DFT results

Q: What does HSE give for WNbFe (space group Imma)?
A: The density of states N(E) averaged over approximately E_F ± 0.2 eV is 0.394 states/eV per atom, the degree of spin polarisation around E_F is 11.04 % and the maximum spin magnetic moment on a single atom is 2.752 μB.

Q: What does HSE give for η-AuSn₄ (space group Ccce, No. 68) (-1.5% uniaxial strain along [100])?
A: The density of states N(E) averaged over approximately E_F ± 0.2 eV is 0.373 states/eV per atom and the uniaxial stress (+ tensile, − compressive) is -0.786 GPa.

Task: estimate the HSE result for La₂ScSi₂ (space group Immm, No. 71).
Answer: density of states N(E) averaged over approximately E_F ± 0.2 eV 0.703 states/eV per atom

Q: What does HSE give for K2TaAlO6 (space group Fm-3m) (-4.5% uniaxial strain along [001], other dimensions held)?
A: The density of states N(E) averaged over approximately E_F ± 0.2 eV is 0.421 states/eV per atom, the strain energy E_s is 26.47 meV per atom and the uniaxial stress (+ tensile, − compressive) is -17.46 GPa.

Task: estimate the TM result for TaNb6Pd (space group I4/mmm).
Answer: density of states N(E) averaged over approximately E_F ± 0.2 eV 0.809 states/eV per atom

Task: estimate the WC result for TiNiZn₅ (space group P4/mmm, No. 123).
Answer: density of states N(E) averaged over approximately E_F ± 0.2 eV 0.474 states/eV per atom

Q: What does r2SCAN-L give for Ti₂S₃ (titanium(III) sulfide) (space group R-3c, No. 167) (on the lattice of V2S3)?
A: The density of states N(E) averaged over approximately E_F ± 0.2 eV is 0.671 states/eV per atom.

Task: estimate the HSE result for Hf₄Fe (space group I4/m, No. 87) (at 6 GPa).
Answer: density of states N(E) averaged over approximately E_F ± 0.2 eV 0.770 states/eV per atom and maximum spin magnetic moment on a single atom 1.662 μB

Task: estimate the r²SCAN result for the (11-20) surface of Ti2CoAl (space group R3m) (4.3 Å film).
Answer: density of states N(E) averaged over approximately E_F ± 0.2 eV 0.713 states/eV per atom, degree of spin polarisation around E_F -0.75 % and maximum spin magnetic moment on a single atom 1.560 μB

Q: What does GGA-PBEsol give for full-Heusler HfNi2Sn (space group Fm-3m)?
A: The density of states N(E) averaged over approximately E_F ± 0.2 eV is 0.527 states/eV per atom and the Fermi velocity averaged over the Fermi surface is 3.990 10⁵ m/s.

Q: What does LDA give for PtZn8 (space group I4/mmm)?
A: The density of states N(E) averaged over approximately E_F ± 0.2 eV is 0.272 states/eV per atom.

Task: estimate the HSE result for TaCoAl5 (space group P4/mmm).
Answer: density of states N(E) averaged over approximately E_F ± 0.2 eV 0.338 states/eV per atom

Task: estimate the r²SCAN result for TiRuPt₂Si₅ (space group P3m1, No. 156) (-0.75% uniaxial strain along [0001]).
Answer: density of states N(E) averaged over approximately E_F ± 0.2 eV 0.331 states/eV per atom, strain energy E_s 0.544 meV per atom and uniaxial stress (+ tensile, − compressive) -1.311 GPa

Q: What does GGA-PBEsol give for LaCu₅ (space group F-43m, No. 216)?
A: The density of states N(E) averaged over approximately E_F ± 0.2 eV is 0.491 states/eV per atom, the isotropic shear modulus μ (Hill approximation) is 32.33 GPa, the E_VRH is 88.63 GPa, the C11 is 159.2 GPa, the C12 is 91.62 GPa and the C44 is 31.39 GPa.

Task: estimate the PBEsol+SOC result for MnMoP₂ (space group P6₃/mmc, No. 194).
Answer: density of states N(E) averaged over approximately E_F ± 0.2 eV 0.493 states/eV per atom, maximum spin magnetic moment on a single atom 1.526 μB and maximum on-site orbital magnetic moment (absolute value) 0.004 μB

Q: What does r²SCAN give for BaAu₂BAs (space group I4mm, No. 107) (on the lattice of BaIr2BAs)?
A: The density of states N(E) averaged over approximately E_F ± 0.2 eV is 0.484 states/eV per atom, the direction-averaged ω_p is 4.081 eV, the intraband plasma energy for polarisation parallel to the basal plane is 4.488 eV, the intraband plasma frequency ω_p (E ∥ c) is 3.108 eV, the orientationally averaged ρλ figure of merit is 15.10 10⁻¹⁶ Ω m² and the bulk resistivity × MFP, basal plane is 13.11 10⁻¹⁶ Ω m².